Simulation summary

r2SCAN+rVV10 run on BaPtH4 (Immm) finished: E_f = -0.6 eV atom⁻¹
r2SCAN, from the optical spectrum run on TlLiI (#129), wavelength: 633, thickness: 10 finished: ħω_p (Drude) = 2.93 eV